Simulation summary

- monoclinic La₃Ni₄Sn₂ intermetallic [C2/m]: r²SCAN avg. Bader charge (La) 1.33 e, avg. Bader charge (Ni) -0.67 e, avg. Bader charge (Sn) -0.64 e
- orthorhombic magnesium molybdenum oxide MgMoO₄ [Cmcm]: r²SCAN mean phonon frequency ⟨ω⟩ for Mg atoms 298 1/cm, mean phonon frequency ⟨ω⟩ for Mo atoms 298 1/cm, mean phonon frequency ⟨ω⟩ for O atoms 458 1/cm
- tetragonal LaPdGa₃ intermetallic [I4mm]: HSE calculated band-gap energy 0.0 eV
- rhombohedral Ge1 I6 Sr1 Tl2 [R3]: r²SCAN+rVV10 calculated spin-orbit-corrected direct band-gap energy 2.75 eV
- cubic ScMg₂Au intermetallic [F-43m]: r²SCAN mean interband ε″ (800–2500 nm) 33
- Pd3Sn2 [Ibam]: r²SCAN ρλ product along the least favorable axis 17.1 ×10⁻¹⁶ Ω m²
- tetragonal calcium cadmium telluride CaCdTe₂ [I-42d]: r²SCAN+rVV10 modulus of rigidity (G) 5 GPa, Young's modulus E 15.5 GPa
- tetragonal Cu1 In5 S4 Se4 [P-42m]: GGA-PBEsol θ_D from elastic constants 212.5 K
- tetragonal CaPtBi₂ intermetallic [P4/nmm]: r²SCAN+rVV10 mean atomic volume 26 A^3/atom
- cubic barium strontium gold arsenide BaSrAuAs [F-43m]: MACE-MPA-0 (machine-learned potential) (remark: without LO-TO splitting) maximum zone-center phonon frequency (no LO-TO splitting) 106 1/cm
- monoclinic ordered Cd₀.₂Mg₀.₈Se₀.₃S₀.₁Te₀.₆ [Pm]: GGA-PBEsol E_f -0.9 eV/atom
- tetragonal copper cadmium aluminum telluride CuCd₂AlTe₄ [I-42m]: r²SCAN+rVV10 net magnetic moment μ 0.0 μB per atom
- Fr5NpO6 [C2/m]: r²SCAN shifted to the HSE06 gap with spin–orbit coupling refractive index n_a at 589 nm 1.95, n (E ∥ b, λ = 589 nm) 1.96, RI (λ = 589 nm, ⊥ ab plane) 1.98
- trigonal As1 Mg1 O6 Sb1 [P-31c], evaluated at temperature T = 300 K: r²SCAN κ_lat 12 W/m-K, lattice thermal conductivity without isotope scattering 12 W/m-K, κ_lat (grain size 100 nm) 7.5 W/m-K, thermal diffusivity of the lattice 4.4 mm²/s, constant-volume heat capacity 2.68 MJ/(m³ K), heat-capacity-weighted anharmonic phonon linewidth as a percentage of frequency 1.1
- hexagonal silver scandium oxide AgScO₂ [P6₃/mmc]: the study of doping limits (r²SCAN, against HSE06's band edges) n-type Fermi-level pinning position below the conduction band edge 1.07 eV
- NdB₆ (111) deposited on MoP (0001): r²SCAN+rVV10 separation work 3.35 J m-2, d_min (film–substrate) 2.12 Å, contact potential -0.111 eV
- (100) tetragonal tantalum rhenium boride Ta₂ReB₂ surface [P4/mbm]: r²SCAN surface formation energy 3.6 J m-2
- Ca2ScGaS5 [Cmc21]: r²SCAN calculated band-gap energy 2.1 eV
- orthorhombic FrAuSn₂ intermetallic [Cmcm]: r²SCAN avg. Bader charge (Fr) 0.70 e, avg. Bader charge (Au) -0.97 e, avg. Bader charge (Sn) 0.13 e
- beta-WCl₆: r²SCAN+rVV10 average on-site harmonic force constant for tungsten 360 N/m, average on-site harmonic force constant for chlorine 109 N/m
- tetragonal hafnium vanadium phosphide HfV₃P₂ [I4mm], +1.5% isotropic strain within the (110) plane: PET-OMAD-S (machine-learned potential) lowest zone-center optical phonon frequency (negative if imaginary) 118.1 1/cm
- monoclinic beryllium phosphide BeP₂ [C2/c]: r²SCAN conduction band edge slope dE_c/dT at 300 K with fixed lattice parameters -0.12 meV/K, zero-point shift ΔE_CBM excluding lattice expansion -49 meV, conduction band edge shift at 300 K (fixed lattice) -67 meV
- Sr2CuWO6 [C2/m]: r²SCAN magnitude of m_s(Cu) with SOC 0.68 Bohr magnetons
- Pb2PaVO6 [P21/c]: r²SCAN magnitude of m_s(V) with SOC 1.48 Bohr magnetons
- BaAgScS3 [Pnma], Mg on Sc's site, in the growth that favours it most: r²SCAN with HSE06 band edges (remark: further charges may be stable) defect formation energy with E_F halfway between the VBM and CBM 0.06 eV
- cubic barium lanthanum palladium oxide Ba₂LaPdO₆ [Fm-3m]: r²SCAN occupation n_4d per Pd atom 7.6, palladium 4d band centre (filled states only, Fermi level at zero) -4.07 eV, occupation n_2p per O atom 4.9, oxygen 2p band centre (filled states only, Fermi level at zero) -1.72 eV
- V (100) deposited on AlN (10-10): r²SCAN+rVV10 d_min (film–substrate) 2.04 Å, interface dipole Δ 0.82 eV
- trigonal tantalum hafnium nitride TaHf₇N₄ [P3m1]: r²SCAN crystal density 13.56 g/cm3, nearest-neighbor distance averaged over all atoms 2.246 Å, lattice parameter a 3.201 Å, c-axis length 20.51 Å, Hf-site bond length averaged over the 3 nearest neighbours 2.255 Å
- Ag2MnSiSe4 [Pmn21]: r²SCAN+rVV10 max. phonon frequency 436 1/cm, highest LO phonon frequency at Γ 434 1/cm, phonon band center 157 1/cm, T_D derived from the average phonon frequency 301 K, width of the largest phonon bandgap 144 1/cm, energy of zero-point lattice vibrations 29.2 meV/atom
- orthorhombic vanadium tungsten nickel silicide VW₃NiSi₇ [Pmm2]: r²SCAN electronic density of states near the Fermi level (within about 0.4 eV) 0.482 states/eV per atom
- rhombohedral titanium vanadium nitride TiVN₂ [R-3m], double counting: following, kelvin: 600: PBEsol+DMFT at 600 K, paramagnetic DMFT-calculated electronic gap of the paramagnet 0.0 eV
- MgMnTiS4 [Imma]: r²SCAN max. phonon frequency 386 1/cm, phonon band center 213 1/cm, T_D derived from the average phonon frequency 409 K, width of the largest phonon bandgap 27 1/cm, energy of zero-point lattice vibrations 39.6 meV/atom, c_V(298 K) 0.619 J/g·K